First-principles data

Formula  Space group  System  Method  Remark  Result
LiCuMnO₄  Imma, no. 74  -  r2SCAN+U  -  density-of-states mass of conduction electrons 0.45 m0; CB effective density of states at 300 K 7.6e+18 cm⁻³; ΔE to next CB (same spin) 0.22 eV; separation between the spin-up and spin-down conduction band minima 1.85 eV; effective mass of a hole (m*h) 1.8 m0; valence-band density-of-states effective mass 1.4 m0
CsHIF  Cm  -  r2SCAN+rVV10  -  electron eff. mass (13° off the (100) normal) 0.34 m0; me* along b 0.37 m0; me* at 13° from c 0.43 m0
(01-12) Li₃In₂ surface  R-3m, no. 166  terminated by half a plane of Li over Li and In  DFT-r2SCAN  -  WF 3.2 eV
BaCuSeF  P4/nmm, no. 129  La incorporated on the Ba sublattice (La(Ba)), in the growth limit that most favours this defect  r2SCAN with HSE06 band edges  further charges may be stable  formation energy with the Fermi level at midgap 0.99 eV
In₀.₆₄Zn₀.₃₁W₀.₀₅Ox glass  -  -  r2SCAN+rVV10  a learned potential made the glass  density (d) 6.661 g/cm3; elastic modulus (E) 101.507 GPa; average coordination number of the cations 5.143; bond length (mean) 2.101 Å; formation energy -1.759 eV per atom
LiPb₂BiO₄  Pmmn, no. 59  -  DFT-HSE06  -  calculated minimum direct band gap 2.68 eV; calculated E_gap with SO coupling 2.62 eV; calculated minimum direct band gap with spin-orbit coupling 2.68 eV
WTeO₆  P2₁/c, no. 14  -  r2SCAN shifted to the HSE06 gap  -  long-wavelength index of refraction 2.22; high-frequency dielectric constant ε∞ 4.95; index of refraction n for 589 nm light 2.32; birefringence in the long-wavelength limit 0.017; 589 nm birefringence 0.022; Abbe's number 18
Ca₃Mo₂O₇  Cc, no. 9  -  r2SCAN+U  -  magnetic moment 0.0 Bohr magnetons per atom